HSE06 gives Ni2GeSe4 (space group Fd-3m) a volume of the conventional unit cell (56 atoms) of 1094 Å³.
PET-OMAD-S (machine-learned potential) predicts that Ag2HgSiS2Se2 (space group Fmm2) has a unit-cell volume of 747.3 Å³ and a number of atoms in the cell of 32.
PET-OMat-S (machine-learned potential) gives Hf2Zr2N3 (space group R3m) a unit cell volume (hexagonal axes) of 286.1 Å³, a number of atoms in the cell of 21 and a volume per atom of 13.62 Å³.
r²SCAN+D3(BJ)-ATM gives Mg4PtCu (space group I422) a conventional cell volume (12 atoms) of 214.5 Å³.
r²SCAN+rVV10 predicts that CoTiW2S6 (space group Cmcm) has a unit cell volume of 678.4 Å³ and a number of atoms in the cell of 40.
r2SCAN predicts that MgAu2Ga (space group Fm-3m) has a unit cell volume (16 atoms) of 271.2 Å³ and a volume per atom of 16.95 Å³.
PW91 predicts that V3AlO6 (space group R3) has a unit cell volume (hexagonal axes) of 588.0 Å³ and a number of formula units Z of 3.
r²SCAN+rVV10 gives KZnInSe3 (space group P21/m) a volume of the conventional unit cell of 322.4 Å³ and a number of formula units Z of 2.
PBEsol predicts that Ba4In5GaSi2 (space group Imm2) has a unit cell volume of 750.2 Å³, a number of formula units Z of 2 and a volume per atom of 31.26 Å³.
r2SCAN predicts that Sr3MgAu5 (space group Pmmn) has a cell volume of 475.2 Å³ and a number of formula units Z of 2.
PBEsol predicts that Cu2Ni4Pd (space group Cm) has a volume of the conventional unit cell (Z = 2) of 158.0 Å³ and a volume per atom of 11.29 Å³.
HSE06 gives roquesite (CuInS2) a unit cell volume (16 atoms) of 344.0 Å³ and a volume per atom of 21.50 Å³.